First-principles data

[PBEsol on HSE06 bands + SOC] MgCaTe2 [P4/mmm] (remark: doubtful): electron mobility at 300 K (mean over directions) = 136.2 cm²/(V s), electron mobility at 300 K (in the basal plane) = 126.2 cm²/(V s), electron mobility at 300 K (along c) = 156.3 cm²/(V s)